Calculated properties

## Tl3LaY2Se6 in C2/m
r2SCAN with spin–orbit coupling results
valence-band spin splitting: 0.00 meV
valence-band spin-splitting constant: 0.00 eV Å
conduction-band spin splitting Δc: 0.00 meV
CB spin-splitting coefficient α: 0.00 eV Å

## F8 Rb3 Tl3 Zn1 in R-3m, No. 166
HSE06 hybrid DFT results
calculated Eg^dir: 4.84 eV
calculated electronic band gap Eg with SOC included: 4.63 eV
calculated SOC-corrected minimum direct gap: 4.69 eV

## Li2ZrSnSe4 in P2/m
r2SCAN meta-GGA results
average partial charge on lithium by Bader partitioning: 0.91 e
average partial charge on zirconium by Bader partitioning: 2.01 e
average partial charge on tin by Bader partitioning: 1.01 e
average partial charge on selenium by Bader partitioning: -1.21 e

## Bi2 La4 N2 P1 in C2/m, No. 12
r2SCAN+rVV10 results
ε′(633 nm): 9.3
ε2 at 633 nm: 4.2